Calculated properties

Sr$_2$Ag$_5$Al$_5$ in Amm2 by r²SCAN => volume of the conventional unit cell 508.1 Å³, number of formula units Z 2